Calculations on MnRhAs2 (Pmn21, No. 31) with r2SCAN yield a net magnetic moment of 0.86 μB per atom.
With r2SCAN+rVV10, we obtain for Pb4MgSeS4 (P3m1, No. 156) (remark: without LO-TO splitting) a highest zone-center phonon frequency of 391 cm⁻¹.